DFT results

Mg8Ga (I4/mmm), (001) surface, film 4.4 angstroms in thickness
functional: hybrid DFT (HSE06)
workfunction: 3.40 eV

PbIn2PaCl8 (P2/m)
functional: r2SCAN+rVV10
Pa atomic magnetic moment μ(Pa): 0.92 μB

Na5Dy4Si4O16F (I-4)
functional: DFT (r2SCAN)
single-crystal elastic constant C11: 187 GPa
single-crystal elastic constant C12: 87.2 GPa
single-crystal elastic constant C13: 76.6 GPa
single-crystal elastic constant C33: 223 GPa
single-crystal elastic constant C44: 56.5 GPa
single-crystal elastic constant C66: 50.3 GPa

TmIn3(100) (Pm-3m)/BaS(100) (Fm-3m) Schottky contact
functional: r2SCAN+rVV10 with HSE06 band edges
remark: this method failed a lab check: a barrier's change between two metals on one substrate; 4f levels left out
n-type barrier height: 0.208 eV
p-type barrier height: 2.86 eV

alpha-YSF (P4/nmm), at 600 K
functional: DFT (r2SCAN)
lattice thermal conductivity: 2.7 W/mK
κ_L (isotopically pure): 2.7 W/mK
κ_ph with boundary scattering for 100 nm grains: 2.4 W/mK
lattice thermal diffusivity (D_lat): 1.1 mm²/s
constant-volume volumetric heat capacity ρc_v: 2.48 MJ/(m³ K)
C_v-weighted anharmonic phonon linewidth as % of frequency: 4.6

In4AlN5 (Imm2)
functional: DFT (r2SCAN)
electron effective mass m*: 0.07 m_0

WCr22C6 (Fm-3m)
functional: DFT (r2SCAN)
largest magnetic moment from the spin density integrated over an atomic sphere: 2.30 μB

Y3Al5 (Cmcm)
functional: DFT (r2SCAN)
lightness in the CIE L*a*b* color space: 75
a*: 1
CIELAB b* (+ yellow, − blue): 1
colour coordinate C* (CIELAB): 2

ZrTi7Au2Ag2 (I4mm), (001) plane strained biaxially by +1.5%
functional: EAM (force field)
remark: doubtful: it relaxed to a cell whose proportions differ from the given one's by over 8%
energy relative to the unstrained structure: 1.516 meV per atom
half-trace of the in-plane stress tensor (compression negative): 0.818 GPa

Sc3RuGa2Al3 (P-62m)
functional: hybrid DFT (HSE06)
electronic DOS in a window of about ±0.4 eV centered on the Fermi energy: 0.412 states/eV per atom
Voigt–Reuss–Hill shear modulus: 73.20 GPa
Young's modulus E in the Hill approximation: 178.2 GPa
c11: 187.2 GPa
c12: 54.69 GPa
c13: 68.02 GPa

HfRuAl5 (P4/mmm)
functional: DFT (r2SCAN)
λ_dip (reflectance): 410 nm
minimum reflectance of the dip: 42 %

PbGeSi (P-3m1), under biaxial strain of +2.4% in the (0001) plane, other dimensions fixed
functional: PET-MAD-S 1.6 (machine-learned potential)
energy relative to the unstrained structure: 11.60 meV per atom
half-trace of the in-plane stress tensor (compression negative): 2.796 GPa

Er3Co2Ge4 (C2/m)
functional: DFT (r2SCAN)
bulk modulus: 103 GPa

ScTc2O8Cl (P-3m1)
functional: r2SCAN+SOC
magnitude of the valence-band spin splitting: 0.00 meV
α (VB spin splitting): 0.00 eV Å
CB spin splitting: 0.00 meV
SOC-induced spin-splitting parameter α (conduction band): 0.00 eV Å

NbV2Mo (Pmma)
functional: DFT (r2SCAN)
per-atom electron population of the occupied Nb(4d) states: 4.3
E_F-referenced center of mass of the occupied Nb 4d partial DOS: -2.16 eV
per-atom electron population of the occupied V(3d) states: 3.9
E_F-referenced center of mass of the occupied V 3d partial DOS: -1.33 eV
per-atom electron population of the occupied Mo(4d) states: 5.3
E_F-referenced center of mass of the occupied Mo 4d partial DOS: -2.21 eV

Pd4InSn12 (Im-3)
functional: DFT (r2SCAN)
imaginary part of the interband dielectric function at 3 eV: 11
imaginary part of the interband dielectric function at 5 eV: 3.8